Calculated properties

PbC12N4H10Cl2 in P-1, holes
functional: r²SCAN+SOC
thermopower at 900 K for a doping level of 1e+18 cm⁻³: 750 uV/K
thermopower at 900 K for a doping level of 1e+19 cm⁻³: 552 uV/K
thermopower at 900 K for a doping level of 1e+20 cm⁻³: 353 uV/K
thermopower at 900 K for a doping level of 1e+21 cm⁻³: 147 uV/K

BaZnCr2O8 in R-3, holes
functional: HSE06+SOC
thermopower at 900 K for a doping level of 1e+18 cm⁻³: 852 uV/K
thermopower at 900 K for a doping level of 1e+19 cm⁻³: 654 uV/K
thermopower at 900 K for a doping level of 1e+20 cm⁻³: 455 uV/K
thermopower at 900 K for a doping level of 1e+21 cm⁻³: 256 uV/K